Computed values

When tetragonal Zn3Pt4YSr2 (P-4m2, #115) is calculated with r2SCAN meta-GGA, the Bader volume averaged over Sr sites is 18.4 Å³, the Bader volume averaged over Y sites is 15.6 Å³, the Bader volume averaged over Pt sites is 27.7 Å³ and the Bader volume averaged over Zn sites is 15.6 Å³.
When CsSmCdTe3 (Cmcm) is calculated with r2SCAN+rVV10, the mean Bader charge on cesium atoms is 0.79 e, the mean Bader charge on samarium atoms is 1.78 e, the mean Bader charge on cadmium atoms is 0.48 e and the mean Bader charge on tellurium atoms is -1.01 e.
We ran r2SCAN meta-GGA on orthorhombic NiVTa (Amm2, #38) and found that its N(EF) including spin-orbit coupling is 0.87 per eV per atom and its cohesive energy Ec including the spin-orbit interaction is 5.79 eV/atom.
We ran r2SCAN meta-GGA on tetragonal Zn4ZrY3 (P4/mmm, #123) and found that its 4d orbital population per Y atom (occupied states) is 2.5, its mean energy of the filled yttrium 4d states measured from the Fermi level is -1.75 eV, its 4d orbital population per Zr atom (occupied states) is 3.5, its mean energy of the filled zirconium 4d states measured from the Fermi level is -1.60 eV, its 3d orbital population per Zn atom (occupied states) is 9.9 and its mean energy of the filled zinc 3d states measured from the Fermi level is -7.20 eV.
When monoclinic TiScN2 (C2/m, #12) (spin-orbit: if heavy) is calculated with linear response in r2SCAN, the total EPC strength is 0.44.
We ran r2SCAN with HSE06 band edges on triclinic CaGeO3 (P-1, #2) and found that its p-type doping limit above the VBM is 1.62 eV and its depth of the n-type pinning level below EC is 0.61 eV.
We ran r2SCAN meta-GGA on triclinic ReAcSr2O6 (P-1, #2) and found that its ΔE to next VB (same spin) is 0.04 eV.
We ran r2SCAN meta-GGA on cubic Cr4GaCuSe8 (F-43m, #216) and found that its net spin moment is 0.86 μ_B/atom.